We ran r2SCAN on Ba<sub>4</sub>Ir<sub>2</sub>Ga<sub>3</sub> in C2/m (remark: metallic, and in good metals electrons carry most of the heat) and found that its Pugh ratio (K/G) is 2.13, its P-wave velocity V<sub>P</sub> is 2.89 km s⁻¹, its transverse acoustic velocity is 1.55 km s⁻¹, its average sound speed v<sub>avg</sub> is 1.73 km s⁻¹, its Debye temperature T<sub>D</sub> is 167 K and its minimum lattice thermal conductivity is 0.35 W/mK.

We ran PBEsol on Ca<sub>2</sub>PtAu<sub>3</sub> in R-3m and found that its bulk resistivity at room temperature is 19 μΩ cm.

We ran r²SCAN with HSE06 band edges on Cl<sub>S</sub> in SrAl<sub>2</sub>S<sub>4</sub> in Fddd (32h site at (0.0, 0.25, 0.67)) and found that its (+/-) thermodynamic transition level above the valence band edge is 3.72 eV, its (+/-) thermodynamic transition level below the conduction band edge is 1.09 eV, its (-/2-) thermodynamic transition level above the valence band edge is 4.58 eV and its (-/2-) thermodynamic transition level below the conduction band edge is 0.23 eV.

We ran r²SCAN+rVV10 on CaHfBi<sub>2</sub> in R3m and found that its spectral position of the reflectivity minimum is 600 nm and its reflectance at the local minimum of the reflection spectrum is 36 %.

When the (01-15) Zr<sub>2</sub>SbAs surface in R3m is calculated with RPBE, the RPBE E<sub>ads</sub>(N<sub>2</sub>, molecular) is -0.56 eV.

We ran r2SCAN on K<sub>3</sub>LiHf<sub>2</sub>S<sub>6</sub> in C2/m and found that its K 3p PDOS per atom integrated over occupied states is 6.0, its band center ε_3p − E<sub>VBM</sub> of occupied K states is -13.18 eV, its Hf 5d PDOS per atom integrated over occupied states is 2.5, its S 3p PDOS per atom integrated over occupied states is 4.9 and its band center ε_3p − E<sub>VBM</sub> of occupied S states is -1.79 eV.

We ran r2SCAN on VZn<sub>2</sub> in Cmcm and found that its V 3d partial density of states at the Fermi level per eV per V atom is 0.68 and its Zn 3d partial density of states at the Fermi level per eV per Zn atom is 0.008.

We ran r²SCAN+rVV10 on Pnma YScO3(001) on Pbca ZnAs(010) and found that its ideal work of separation is 0.93 J/m2, its shortest nearest-neighbor distance across the interface is 2.01 angstrom and its interface dipole (ID) is -1.24 eV.

We ran r2SCAN on the 193Ir Mössbauer spectrum of La3Ir2Si4 in C2/m and found that its Ir isomer shift relative to Ir metal is 0.33 mm/s.

We ran r2SCAN on La2NiPd in Amm2 and found that its average Bader volume of La is 23.8 Å^3, its average Bader volume of Ni is 23.0 Å^3 and its average Bader volume of Pd is 26.4 Å^3.

When the (001) surface of Mg2HgCdSe4 in I-42m (ending in Cd (out of HgCd) over 2 Se, from the bulk band edges) is calculated with HSE06, the surface ionization energy is 6.2 eV.

When NaPbVO<sub>5</sub> in C2/c is calculated with r2SCAN, the conduction-band density-of-states effective mass is 1.1 m₀, the effective density of states in the conduction band at 300 K is 2.7e+19 per cm³, the energy of the next conduction band above the lowest one is 1.90 eV, the hole eff. mass is 3.0 m₀, the m<sub>dh</sub>* is 3.2 m₀ and the 300 K effective density of valence-band states N<sub>V</sub> is 1.4e+20 per cm³.

When VPd<sub>9</sub>Ga<sub>2</sub> in P4/mmm is calculated with r2SCAN, the V<sub>zz</sub>(Ga) is 0.35 ×10²¹ V/m², the Ga quadrupolar asymmetry parameter η<sub>Q</sub> is 0.00, the abs(C<sub>Q</sub>) for Ga is 1.45 MHz and the highest nuclear quadrupole resonance frequency of gallium is 0.726 MHz.

We ran r²SCAN+rVV10 on C<sub>14</sub>H<sub>10</sub>MnN<sub>6</sub>Ni in C2/m and found that its distance to the convex hull is 228 meV/atom, its cohesive energy (E<sub>coh</sub>) is 5.24 eV/atom and its density is 1.68 g/cc.

When Li3RhO4 in I4/mmm is calculated with PBEsol, the ΔE<sub>f</sub> is -1.2 eV/atom.

When Li<sub>2</sub>BaSiO<sub>4</sub> in I-42m (biaxially strained by +1% in the (100) plane) is calculated with evGW@r²SCAN, the calculated E<sub>g</sub>^dir is 7.871 eV and the median of the optical transition energies is 14.26 eV.

We ran r²SCAN+rVV10 on InSbTe3 in P21/m and found that its density is 6.36 g/cc, its ΔE vs. competing phases is 13 meV/atom, its cohesive energy (E<sub>coh</sub>) is 2.85 eV/atom and its density of states at the Fermi level is 0.09 per eV per atom.

We ran r²SCAN+rVV10 on F-43m CdSe(110) on P21/c As2Se3(010) and found that its ideal work of separation is 0.33 J/m2, its shortest nearest-neighbor distance across the interface is 3.16 angstrom and its interface dipole (ID) is 0.41 eV.

We ran r2SCAN on 2H-AgGaO<sub>2</sub> (temperature: 300 K) and found that its κ<sub>lat</sub> (a axis) is 21 W/mK, its b-axis lattice thermal conductivity is 21 W/mK and its phonon thermal conductivity parallel to c is 29 W/mK.

When Pt<sub>4</sub>Pd<sub>5</sub>Zn<sub>4</sub> in I4/m is calculated with PBEsol, the near-Fermi-level density of states (DOS, window half-width ≈ 0.4 eV) is 0.657 states/eV per atom, the G<sub>Hill</sub> is 58.36 GPa, the VRH-averaged elastic modulus E is 159.6 GPa, the C<sub>11</sub> is 245.2 GPa, the C<sub>12</sub> is 172.1 GPa and the C<sub>13</sub> is 178.6 GPa.

We ran PBEsol on CaMnCr<sub>4</sub>Se<sub>8</sub> in F-43m (uniaxial strain ε = +1% along [111]) and found that its min. optical phonon freq. at Γ (imag. as negative) is 73.30 cm^-1.

When HfCrAs in P-62m is calculated with r2SCAN, the d<sub>NN</sub>(Cr–As) is 2.50 angstrom and the d<sub>NN</sub>(Hf–As) is 2.76 angstrom.

We ran PET-OMat-S (machine-learned potential) on c-Zr<sub>3</sub>N<sub>4</sub> in I-43d and found that its min. optical phonon freq. at Γ (imag. as negative) is 120.7 cm^-1.

When Ti<sub>4</sub>AlC<sub>2</sub>S in P-6m2 is calculated with MACE-MPA-0 (machine-learned potential) (remark: without LO-TO splitting), the highest Γ-point phonon frequency is 526 cm^-1.